Computed values

- B2 TbMg(110) grown on rhombohedral Zr₃O(101̄1): r²SCAN+rVV10 work of separation 2.41 J/m², shortest distance across 2.37 Å, contact potential 0.49 eV